Simulation summary

formula, symmetry, method, lowest q = 0 optical phonon frequency ν_opt (minus sign if imaginary) [cm⁻¹]
aluminum niobate, F-43m, BEEF-vdW, 16.78
Cs3BrI2, P-3m1, r2SCAN meta-GGA, 34.31